Calculated properties

## TlZr2(PO4)3 (R-3c), at 300 K
r²SCAN results
volumetric heat capacity at constant volume: 1.87 MJ/(m³ K)

## MgUB2O7 (Pbcm), at 300 K
r²SCAN results
volumetric heat capacity at constant volume: 2.08 MJ/(m³ K)